Computed values

[PBE+D3(BJ)] MoReS2Se2 (space group Pm): volume of the unit cell (Z = 2) = 221.8 Å³
[HISS] MgCd2Se2Te (space group Cm): conventional cell volume = 359.1 Å³, number of formula units Z = 2
[DFT (r2SCAN)] Fe3Ni13 (space group P4/mmm): volume of the unit cell = 171.5 Å³, number of formula units Z = 1
[SevenNet-l3i5 (machine-learned potential)] CoMnNiSi (space group F-43m): volume of the unit cell (16 atoms) = 180.2 Å³
[rev-vdW-DF2] ORb2 (space group P-3m1): unit cell volume = 89.85 Å³, number of formula units Z = 1
[DFT (PBEsol)] Co2Ni3RhSc6 (space group Immm): volume of the unit cell = 363.9 Å³, number of formula units Z = 2
[DFT (r2SCAN)] As2CoIrTi2 (space group Pm): cell volume V = 379.0 Å³, number of atoms in the cell = 24
[DFT (LDA)] rock-salt InN: conventional cell volume (Z = 4) = 98.86 Å³
[DFT (r2SCAN)] Cu4Li3Te4 (space group P4mm): cell volume (Z = 1) = 223.6 Å³
[DFT (r2SCAN)] GeTe3Zr4 (space group Pm-3m): unit cell volume (Z = 1) = 192.2 Å³
[DFT (r2SCAN)] Cs2F6Nb (space group C2/m): unit cell volume (18 atoms) = 346.3 Å³
[hybrid DFT (HSE06)] Ba3PoSe2 (space group P-3m1): cell volume (6 atoms) = 237.1 Å³, volume per atom = 39.52 Å³